First-principles data

Task: estimate the r2SCAN+rVV10 result for telluronevskite (Bi₃TeSe₂).
Answer: formation energy relative to the convex hull 2 meV atom⁻¹, atomization energy per atom 2.91 eV/atom, density of states at the Fermi energy 0.05 per eV per atom, bare Sommerfeld coefficient 0.66 mJ/(mol K²), crystal density 7.98 g/cm³ and DFT+SOC formation energy -0.260 eV/atom